Simulation summary

scandium oxyfluoride in Pmmn; HSE06; theoretical minimum direct band gap 6.55 eV; theoretical fundamental gap including spin–orbit effects 6.50 eV